Calculated properties

## triclinic potassium lead mercury iodide K<sub>2</sub>PbHgI<sub>6</sub> (P1)
r²SCAN+rVV10 results
K 3p electron count per atom (filled states): 6.0
centre of gravity of the occupied K 3p states with respect to the top of the valence band: -13.04 eV
Pb 6s electron count per atom (filled states): 2.0
centre of gravity of the occupied Pb 6s states with respect to the top of the valence band: -6.84 eV
Pb 6p electron count per atom (filled states): 1.6
Hg 5d electron count per atom (filled states): 10

## Cd3Sn2SeTe4 (R3m)
DFT-r2SCAN results
remark: doubtful: the cell's symmetry or starting geometry may have kept it from a lower structure
density of states within about 0.2 eV of the Fermi energy: 0.182 states/eV per atom

## SrIr2Ga3 (Cmcm)
DFT-r2SCAN results
single-crystal elastic constant C11: 130 GPa
single-crystal elastic constant C12: 89.8 GPa
single-crystal elastic constant C13: 55.1 GPa
single-crystal elastic constant C22: 183 GPa
single-crystal elastic constant C23: 90.3 GPa
single-crystal elastic constant C33: 269 GPa

## Sc3Pt2Ga (P4/mmm)
MACE-MPA-0 (machine-learned potential) results
lowest zone-center optical phonon frequency (negative if imaginary): 61.75 cm-1

## InP(100)/Ta interface
r²SCAN with HSE06 band edges results
remark: this method failed a lab check: a barrier's change between two contacts on one III–V crystal; this method failed a lab check: a barrier's change between two nitrides or other such compounds on Si or Ge
Schottky barrier to the conduction band: 0.35 eV
Schottky barrier to the valence band: 0.99 eV

## trigonal barium magnesium antimonide BaMg<sub>2</sub>Sb<sub>2</sub> (P-3m1), O incorporated on the Sb sublattice
r²SCAN+rVV10 with HSE06 band edges results
zero-phonon line for hole capture in charge state 0: 0.85 eV
d<sub>FC</sub> (hole capture, initial charge state 0): 0.29 eV
mean phonon energy of the q → q + 1 hole-capture transition with q = 0: 34 meV
Huang–Rhys factor (lower bound) for hole capture in the 0 charge state: 8.4
classical hole capture barrier (q = 0): 0.28 eV
emission maximum assuming radiative hole capture by a center of charge 0: 0.57 eV

## HgIn4As4Se (R3m)
DFT-r2SCAN results
EPC constant λ at a p-type doping level of 0.05 holes/atom (r2SCAN): 0.196
r2SCAN logarithmically averaged phonon energy ħω_log at a doping of 0.05 holes per atom: 10.5 meV
anisotropic T<sub>c</sub> at a doping of 0.05 holes per atom (r2SCAN): 0.0 K
r2SCAN superconducting transition temperature at a doping of 0.05 holes per atom: 0.0 K

## orthorhombic Mo-Rh-Ir compound MoRhIr<sub>4</sub> (Cmmm)
DFT-r2SCAN results
average Bader charge of Mo: 1.21 e
average Bader charge of Rh: -0.14 e
average Bader charge of Ir: -0.27 e